Crystal  Symmetry  Case  Method  Remark  Result
ScPSe3S  P-1  Sc-site vacancy, in the growth that favours it most  r2SCAN+rVV10 with HSE06 band edges  -  defect formation energy at the valence band maximum (q = -3) 5.98 eV
Ca5B3O9F  Cm  +2.25% shear strain between [100] and [010]  HSEsol  -  theoretical minimum direct energy gap 5.852 eV; median optical transition energy E_med 12.21 eV
Ti6C2O  P42/mnm  -  DFT (PBEsol)  -  compression modulus 198 GPa
P6/mmm MgB2(0001) on R-3 In6WO12(0001)  -  -  r2SCAN+rVV10  -  minimum distance across the interface d_min 1.96 Å; interface dipole barrier -0.17 eV
Sc2SbSe  Pnma  -  r2SCAN meta-GGA  -  average Bader charge of Sc 1.59 e; average Bader charge of Sb -1.77 e; average Bader charge of Se -1.40 e
MnKFrBr4  P21/m  -  r2SCAN + spin-orbit coupling  -  MAE per unit volume 0.018 MJ/m³; magnetic anisotropy ΔE 0.028 meV per magnetic atom
P-62m SrAs(10-10) on Amm2 BaTiO3(100)  -  -  r2SCAN+rVV10  -  work of separation (WoS) 1.55 J m⁻²; minimum distance across the interface d_min 2.30 Å; interface dipole barrier -0.947 eV
GaAl3O6  P-1  Mg on Ga's site  r2SCAN with HSE06 band edges  further charges may be stable  ZPL of the conduction-band-to-defect transition (initial charge state 0) 4.08 eV; E_rel (e⁻ capture at q = 0) 1.31 eV; mean phonon energy ħω for electron capture at q = 0 73 meV; Huang–Rhys factor S (lower bound, electron capture, q = 0) 18.0; classical NMP barrier (e⁻ capture, initial charge state 0) 1.46 eV; emission peak energy for radiative electron capture in charge state 0 2.76 eV